First-principles data

Cd4BeSe5 (space group I-4), Br on Se's site, site 2c at 0 0.5 0.25 by r²SCAN+rVV10 with HSE06 band edges -> (+1/0) thermodynamic transition level above the valence band edge 1.95 eV, (+1/0) thermodynamic transition level below the conduction band edge 0.02 eV
Ag5(BF4)2F4 (space group P-1) by r²SCAN -> net spin moment 0.00 μB/atom